Calculated properties

Q: What does DFT-r2SCAN give for PdPtCuGa (space group F-43m)?
A: The calculated band gap with spin-orbit coupling is 0.00 eV.

Q: What does GW (G0W0@r2SCAN) give for Cu₂BiLaO₂S₂ (space group P4mm)?
A: The quasiparticle weight at valence top is 0.72 and the quasiparticle weight at conduction bottom is 0.79.

Q: What does r2SCAN + spin-orbit coupling give for ordered Cd₀.₅Zn₀.₅O (space group P4̄m2) (remark: The undoped crystal's own electrons and holes change the coefficient by 10 μV/K or more up to 10¹⁹ per cm³ at 600 K and up to 10²⁰ at 900 K, and the second set's often at heavier doping and lower temperature too. Those values, of which some even have their sign reversed, hang on the gap, and on giving electrons and holes the same relaxation time. r2SCAN usually makes a gap too narrow. HSE06 gives these bands a gap of 1.44 eV)?
A: The undoped Seebeck coefficient (300 K) is -497 μV/K, the undoped Seebeck coefficient (600 K) is -237 μV/K and the undoped Seebeck coefficient (900 K) is -158 μV/K.

Task: estimate the DFT-r2SCAN result for non-crystalline Fe₀.₅₂Co₀.₁₆B₀.₃₂ (remark: a learned potential made the glass; this method failed its lab check).
Answer: vibrational thermal conductivity at 300 K 0.88 W/(m K)

Task: estimate the DFT-r2SCAN result for IrCuAl2 (space group P63mc).
Answer: density of states within about 0.2 eV of the Fermi level 0.391 states/eV per atom

Q: What does r2SCAN+rVV10 give for amorphous C61B25H14 at 2.478 g/cm³ (remark: a learned potential made the glass)?
A: The Cahill-Pohl minimum thermal conductivity at 300 K is 1.9 W/(m K), the Cahill-Pohl minimum thermal conductivity at high temperature is 4.3 W/(m K), the longitudinal speed of sound is 12.9 km/s and the transverse speed of sound is 7.54 km/s.

Task: estimate the DFT-r2SCAN result for Mg3Pt12Si (space group P4/mmm).
Answer: plasma frequency 4.40 eV, rms Fermi velocity 3.77 ×10⁵ m/s, resistivity times mean free path 10.3 ×10⁻¹⁶ Ω m², lowest plasma frequency 3.53 eV, highest plasma frequency 4.78 eV and resistivity times mean free path along best axis 8.89 ×10⁻¹⁶ Ω m²

Q: What does r2SCAN with HSE06 band edges give for the Be_Al defect in CaTi2O4-type Al₂MgO₄ (remark: further charges may be stable)?
A: The zero phonon line (electron capture at charge 0) is 5.24 eV, the relaxation energy (electron capture at charge 0) is 1.50 eV, the mean phonon energy (electron capture at charge 0) is 80 meV, the lower bound on the Huang Rhys factor (electron capture at charge 0) is 18.7, the classical barrier to nonradiative capture (electron capture at charge 0) is 2.33 eV and the emission peak if radiative (electron capture at charge 0) is 3.74 eV.

Task: estimate the r2SCAN+U result for K2UF6 (space group P-62m).
Answer: mean Bader basin volume (K) 18.2 Å³, mean Bader basin volume (U) 15.5 Å³ and mean Bader basin volume (F) 14.3 Å³

Q: What does DFT-PBEsol give for CrW₂NbN₂ (space group P4mm)?
A: The density of states within about 0.2 eV of the Fermi level is 0.341 states/eV per atom.

Task: estimate the DFT-HSE06 result for interstitial phosphorus (Pᵢ) diffusion in zinc-blende BN (+1 charge state) (remark: At the highest saddle the closed shell isn't the lowest electronic state; this method missed its lab check).
Answer: migration barrier (in all three dimensions) 4.17 eV

Task: estimate the r2SCAN+rVV10 result for KMgBi (space group P4/nmm).
Answer: formation energy -0.62 eV/atom

Task: estimate the DFT-PBEsol result for a (100)-cut slab of BiInS₂ (about 12 Å thick (on the ordered crystal's own axes), with O for the outermost S) (remark: doubtful).
Answer: work function 4.15 eV

Q: What does DFT-r2SCAN give for Ag₃PdBa₂ (space group Fmmm)?
A: The states at the Fermi level per eV per atom of its element (Ba 5d) is 0.51, the states at the Fermi level per eV per atom of its element (Pd 4d) is 0.16 and the states at the Fermi level per eV per atom of its element (Ag 4d) is 0.032.

Task: estimate the r2SCAN+rVV10 with HSE06 band edges result for the V_Ba defect in Y₂BaTe₄ (space group Pnma) (remark: further charges may be stable).
Answer: transition level above valence band (-1/-2) 0.14 eV and transition level below conduction band (-1/-2) 1.27 eV

Q: What does r2SCAN shifted to the HSE06 gap give for AuKH₂F₈ (space group C2/m)?
A: The refractive index at 589 nm (along b) is 1.56, the refractive index at 589 nm (at 12° from a) is 1.58 and the refractive index at 589 nm (at 22° from c) is 1.63.